{"compound": "monoclinic Ba4Sr2N3H3", "space_group": "C2/m", "method": "DFT-r2SCAN", "volume of the conventional unit cell [Å³]": 523.4, "number of atoms in the cell": 24}